Computed values

Crystal & Space group & System & Method & Remark & Average electron effective mass [mₑ] \\
\hline
monoclinic C4H6Mn2O6 & P2_1/c, No. 14 & - & r²SCAN+U+rVV10 & - & 1.70 \\
AuGaTeSe & I212121 & - & HSE06 & - & 0.03 \\
SrErCuS3 & Cmcm & - & r²SCAN & - & 0.61 \\
CaGa2As2 & R-3m & - & r²SCAN & - & 0.23 \\
gamma-glycine (C2H5NO2) & P31 & at 1 GPa & HSE06+D3 & - & 2.11 \\
monoclinic HfSnGe2O8 & C2/m, No. 12 & - & AM05 & - & 0.29 \\
maghrebite (MgAl2(AsO4)2(OH)2·8H2O) & - & - & r²SCAN & - & 0.52 \\
monoclinic Cu2UO2(PO4)2 & C2/m, No. 12 & - & r²SCAN & - & 8.30 \\
trigonal CaHfN2O8 & P-3, No. 147 & - & PBEsol & doubtful & 3.65 \\
Sr3Ta6Si4O26 & P-62m & - & r²SCAN & - & 1.20 \\
Sr3AsFBr2 & P4/mmm & - & r²SCAN & - & 0.41 \\
rhombohedral AcBrClF & R3m, No. 160 & - & r²SCAN+rVV10 & - & 0.83 \\